Computed values

Formula & Space group & System & Method & Remark & Result \\
\hline
SrMg2VF8 & Cmmm & - & r²SCAN+U & - & me*[001] 0.55 m₀; electron effective mass along [010] 0.55 m₀; a-axis electron effective mass 0.56 m₀ \\
YRu2Zn2C & P4/mmm & - & HSE06 & - & volume per atom 14.9 Å³ per atom \\
LaAgO3 & Pbcm & - & r2SCAN & - & 4d-projected electron count per Ag site in the occupied bands 9.0; centroid of the occupied Ag 4d PDOS (E_VBM = 0) -4.18 eV; 5d-projected electron count per La site in the occupied bands 1.1; centroid of the occupied La 5d PDOS (E_VBM = 0) -2.34 eV; 4f-projected electron count per La site in the occupied bands 0.2; centroid of the occupied La 4f PDOS (E_VBM = 0) -1.19 eV \\
Ba2SiSe4 & P21/m & Se on Si's site & r²SCAN+rVV10 with HSE06 band edges & further charges may be stable & transition level (2-/4-) above Ev 2.27 eV; transition level (2-/4-) below Ec 0.98 eV \\
Tl2ErCl5 & Pnma & - & HSE06 & 4f levels left out & calculated electronic band gap 4.44 eV \\
Ag7CoF12 & P-1 & - & r²SCAN+U & - & energy above the ground-state hull 8 meV atom⁻¹; density 6.22 g/cm^3 \\
AgCNS & R3m & - & LAK & - & calculated lowest direct bandgap 2.907 eV \\
rock-salt MgS & Fm-3m & sulfur vacancy defect (v_S) & r²SCAN with HSE06 band edges & further charges may be stable & ZPL position for hole capture by a center of charge +1 2.09 eV; E_rel (h⁺ capture at q = +1) 0.80 eV; average vibrational quantum for hole capture by a center of charge +1 38 meV; lower limit on the Huang–Rhys factor for hole capture by a center of charge +1 20.8; crossing-point barrier for nonradiative multiphonon hole capture by the center in charge state +1 0.53 eV; peak emission energy Eem for hole capture at charge +1 (if radiative) 1.30 eV \\
ordered BeSiP1.5As0.5 & C2 & - & LDA & - & electron effective mass 0.32 m₀ \\
CsBa2SnS4 & Cmcm & 119Sn Mössbauer spectrum & r²SCAN+rVV10 & - & Sn IS vs. CaSnO3 or SnO2 2.20 mm/s; quadrupole splitting (QS) at the Sn site 0.73 mm/s; Sn-site Vzz -7.90 ×10²¹ V/m²; electric field gradient asymmetry η at the tin nucleus 0.83 \\
La3Pd4Zn4 & Immm & (001) surface & r2SCAN & - & specific surface energy 1.08 J m⁻² \\
Ge(NH2)2F2 & C2/m & - & HSE06 & - & calculated smallest direct gap 5.80 eV; calculated band gap in the presence of spin-orbit coupling 5.75 eV \\
T′-phase Eu2CuO4 & - & - & r²SCAN+U & - & Cu-site Vzz -5.22 ×10²¹ V/m²; electric field gradient asymmetry η at the copper nucleus 0.00; abs(CQ) for Cu 27.8 MHz; highest zero-field quadrupole resonance frequency of the Cu nuclei 13.9 MHz \\
Bi2MoO6 & I-42m & - & r2SCAN & - & density-of-states mass of conduction electrons 2.0 m₀; effective density of states in the conduction band at 300 K 7.4e+19 cm⁻³; energy separation to the next conduction band 0.69 eV; effective mass (holes) 5.5 m₀; hole DOS mass mdh 20 m₀; effective density of states in the valence band at 300 K 2.2e+21 cm⁻³ \\
Al5Sb2As3 & Cm & - & HSE06 & doubtful & mh* (harmonic average over directions) 0.249 m₀ \\
Zr3N2 & R-3c & (10-14) face & r2SCAN & - & specific surface energy 2.25 J m⁻² \\